First-principles data

We ran r²SCAN on BeSiF6 (R-3) and found that its ΔE_f is -3.33 eV/atom.
When Au5In2Sb2 (P-3m1) is calculated with r²SCAN, the ΔE_f is -0.09 eV/atom.
When GeSi8C (R3m, #160) is calculated with GGA-PBEsol, the ΔE_f is 0.20 eV/atom.
When La2Ni (Pnma, #62) is calculated with r²SCAN, the ΔE_f is -0.21 eV/atom.
We ran r²SCAN on CaMo3Tc3Ge6 (P6mm, #183) and found that its ΔE_f is -0.14 eV/atom.
We ran r²SCAN on La2ZnPtO6 (R-3, #148) and found that its ΔE_f is -2.49 eV/atom.
We ran r²SCAN on HfZn3 (Pm-3m, #221) and found that its ΔE_f is -0.22 eV/atom.
We ran HSE06+D3(BJ) on TiO3 (Cmcm, #63) (remark: doubtful: it includes the strain energy of another functional's geometry) and found that its ΔE_f is -2.21 eV/atom.
When LaTlSe2 (P63/mmc) is calculated with PET-OMAD-S (machine-learned potential), the ΔE_f is -1.31 eV/atom.
We ran r²SCAN on Pd9In2Sn (P4/mmm, #123) and found that its ΔE_f is -0.48 eV/atom.
We ran r2SCAN+rVV10 on CuPt-ordered In2SbAs (R3m) and found that its ΔE_f is -0.25 eV/atom.
When ScTi2N3 (P-3m1, #164) is calculated with r2SCAN+SOC, the ΔE_f is -2.04 eV/atom.